Simulation summary

Formula & Space group & Method & Result \\
\hline
InAl2NAs2 & I-4m2 & DFT-PBE & lowest zone-center optical phonon frequency (negative if imaginary) 55.45 cm⁻¹ \\
Cd2ZnTe3 & C2 & r2SCAN+rVV10 with independent particles and r2SCAN+rVV10's gap, where absorption reaches 1 per μm & photon energy at which the absorption coefficient reaches 1 μm⁻¹ 1.40 eV \\